Dy2Ru3Ga9 [Cmcm] / r2SCAN / mean Dy Bader volume 16.3 Å^3 / mean Ru Bader volume 19.6 Å^3 / mean Ga Bader volume 15.5 Å^3
LaRhSn [C2/m], 119Sn Mössbauer spectrum / r2SCAN / Sn isomer shift relative to CaSnO3 or SnO2 1.81 mm/s / Mössbauer quadrupole splitting of tin 1.45 mm/s / Sn-site Vzz -16.0 ×10²¹ V/m² / quadrupole asymmetry parameter for tin 0.75
La4Ti5Te3O24 [P1] / r2SCAN shifted to the HSE06 gap / static refractive index n(0) 2.09 / electronic dielectric constant 4.37 / index of refraction at 589 nm 2.15 / optical birefringence (λ → ∞) 0.115 / birefringence at 589 nm 0.136 / νd 23
NpPdBi [F-43m] / r2SCAN+rVV10 / minimum neptunium–palladium bond distance d_min 2.93 angstrom / minimum palladium–bismuth bond distance d_min 2.93 angstrom
Ti2Sn [Cmcm], (001) facet, film thickness 4.4 Å / r2SCAN / vacuum work function 4.1 eV
CuOsF6 [R-3] / r2SCAN / Cu magnetic moment 0.45 μB / Os magnetic moment 1.22 μB / F magnetic moment 0.10 μB
Si4CSn3 [R3m] / r2SCAN / formation energy 0.6 eV/atom
Ca2PdZn6 [P-3m1] / r2SCAN / hyperbolic bandwidth 0.00 eV / average imaginary part of the interband relative permittivity (800–2500 nm) 51